Calculated properties

Formula, Space group, System, Method, Remark, Result
CaCo4O8, C2/m, -, r2SCAN+U, -, E_hull 79 meV per atom; ρ 5.63 g/cc
"tetragonal MgSiAs2(100)/tetragonal MgGeAs2(100) heterojunction, fit 3", -, -, r2SCAN+rVV10, not checked against measurements, Ev(film) - Ev(substrate) -0.19 eV; Ec(film) - Ec(substrate) 0.04 eV
α-hydrogen iodate, -, -, r2SCAN+D4, -, magnetic moment 0.0 μ_B/atom
CaZn2Sb2, P-3m1, "zinc-on-calcium antisite defect, at the defect's most favorable μ limit", r2SCAN+rVV10 with HSE06 band edges, further charges may be stable, defect formation energy at the valence band maximum (q = 0) 0.69 eV; defect formation energy at the valence band maximum (q = -2) 1.32 eV
Ba4ScIr3O12, R-3m, -, r2SCAN, -, avg. Bader vol. (Ba) 22.2 Å3; avg. Bader vol. (Sc) 8.2 Å3; avg. Bader vol. (Ir) 11.4 Å3; avg. Bader vol. (O) 12.4 Å3
Cs2RbTlF4, P2/m, -, PBEsol+D3(BJ), doubtful, direction-averaged hole mass mh (harmonic mean) 1.391 mₑ
cubic YP(100)/tetragonal AgInTe2(001) interface, -, -, r2SCAN+rVV10 with HSE06 band edges, this method failed a lab check: a barrier's change between two metals on one substrate, n-SBH 0.57 eV; p-SBH 0.23 eV
C8H12Cl4N4S2Zn, P-1, -, r2SCAN+rVV10, -, average Bader charge of Zn 1.16 e; average Bader charge of C 0.35 e; average Bader charge of N -1.31 e; average Bader charge of H 0.28 e; average Bader charge of S 0.40 e; average Bader charge of Cl -0.69 e